| Crystal | Space group | System | Method | Remark | Result | experiment |
|---|---|---|---|---|---|---|
| PtRb2O2 | Immm | - | GGA-PBEsol | - | lowest ω_opt(Γ) (< 0 if imaginary) 64.47 cm-1; average electronic part of the relative permittivity 4.567; n∞ (orientational average) 2.137 | - |
| ZrHfS3Se | Pm | +2% [001] uniaxial strain, lateral dimensions fixed | rVV10 | - | lowest ω_opt(Γ) (< 0 if imaginary) 55.58 cm-1 | - |
| CaNa2SiSe4 | I-42m | - | r²SCAN | - | lowest ω_opt(Γ) (< 0 if imaginary) 62.57 cm-1; average electronic part of the relative permittivity 5.061; n∞ (orientational average) 2.250; ne − no 0.061 | - |
| Ga2InSb3 | C222 | - | PET-MAD-S 1.6+D3(BJ) (machine-learned potential) | - | lowest ω_opt(Γ) (< 0 if imaginary) 45.10 cm-1; lattice thermal conductivity (κxx + κyy + κzz)/3 at 300 K 13.35 W/m-K; κl,avg (300 K, no isotope scattering) 13.45 W/m-K | - |
| InBiTa2O8 | P-1 | -1.6% biaxial strain in the (001) plane | GGA-PBEsol | - | lowest ω_opt(Γ) (< 0 if imaginary) 55.68 cm-1 | - |
| T′-phase CuLa2O4 | - | -1.5% (100) biaxial strain | CHGNet 0.3.0 (machine-learned potential) | - | lowest ω_opt(Γ) (< 0 if imaginary) 97.18 cm-1 | - |
| Au4Ca2Ba2As3P | Cm | at p = 2 GPa | PET-MAD-S 1.6 (machine-learned potential) | - | lowest ω_opt(Γ) (< 0 if imaginary) 47.34 cm-1 | - |
| InHCl2 | R-3m | - | GGA-PBEsol | - | lowest ω_opt(Γ) (< 0 if imaginary) 25.57 cm-1; average electronic part of the relative permittivity 3.107; n∞ (orientational average) 1.763; ne − no 0.077 | - |
| alpha-V2O5 | Pmmn | +1.5% uniaxial strain along [010] | GGA-PBEsol | - | lowest ω_opt(Γ) (< 0 if imaginary) 64.68 cm-1 | - |
| Rb2AlH5 | P4/mmm | - | GGA-PBEsol | - | lowest ω_opt(Γ) (< 0 if imaginary) 71.60 cm-1; average electronic part of the relative permittivity 3.139; n∞ (orientational average) 1.772; ne − no 0.131 | - |
| NiPtCo2Cu2 | P4/mmm | +0.5% (001) biaxial strain | r²SCAN | - | lowest ω_opt(Γ) (< 0 if imaginary) 79.36 cm-1 | - |
| AlV2C MAX phase | - | -1.5% (11-20) biaxial strain | r²SCAN | - | lowest ω_opt(Γ) (< 0 if imaginary) 116.8 cm-1 | - |
| Lu2O3 | Pnma | - | GGA-PBEsol | - | lowest ω_opt(Γ) (< 0 if imaginary) 57.17 cm-1; average electronic part of the relative permittivity 5.000; n∞ (orientational average) 2.236 | Lu2O3 (Ia-3): electronic permittivity = 4, refractive index = 1.93 (ceramic, at 532 nm) |
| CuNiIr | I4mm | at p = 2.5 GPa | PET-OMat-S (machine-learned potential) | - | lowest ω_opt(Γ) (< 0 if imaginary) 137.8 cm-1 | - |
| Al4InAs2Sb3 | Cm | +1% [010] uniaxial strain | PET-OMAD-S+D3(BJ) (machine-learned potential) | - | lowest ω_opt(Γ) (< 0 if imaginary) 38.94 cm-1 | - |
| GaFeSi | F-43m | - | HSEsol | doubtful: a missing or small moment may come from starting with too little spin, or none | lowest ω_opt(Γ) (< 0 if imaginary) 237.1 cm-1 | - |
| Mo2HfO8 | P-3m1 | -3.6% (0001) biaxial strain | r2SCAN+D3(BJ) | - | lowest ω_opt(Γ) (< 0 if imaginary) -53.58 cm-1 | - |
| AuSr2As | Fm-3m | in the unit cell of Ba2AuAs | r²SCAN | - | lowest ω_opt(Γ) (< 0 if imaginary) 42.11 cm-1 | - |
| Zn3Cd3S2Te4 | P3m1 | [1-100], [0001] shear strain component = +1.12% | GGA-PBEsol | - | lowest ω_opt(Γ) (< 0 if imaginary) 20.02 cm-1 | - |
| anti-rutile Ti2N | - | +0.75% [110] uniaxial strain | PET-OMat-S (machine-learned potential) | - | lowest ω_opt(Γ) (< 0 if imaginary) -238.4 cm-1 | - |
| VNO2F6 | Cmmm | at p = 1 GPa | optPBE-vdW | - | lowest ω_opt(Γ) (< 0 if imaginary) 30.23 cm-1 | - |
| Li7O2Cl3 | I4/mmm | at 3 GPa | r²SCAN | - | lowest ω_opt(Γ) (< 0 if imaginary) 114.6 cm-1; average electronic part of the relative permittivity 2.962; n∞ (orientational average) 1.721; ne − no -0.003 | - |
| TlCaSbI4Br2 | C2 | - | GGA-PBEsol | - | lowest ω_opt(Γ) (< 0 if imaginary) 15.79 cm-1; average electronic part of the relative permittivity 5.213; n∞ (orientational average) 2.283 | - |
| LaZn3Si | P4mm | - | MACE-MPA-0 (machine-learned potential) | - | lowest ω_opt(Γ) (< 0 if imaginary) 57.07 cm-1 | - |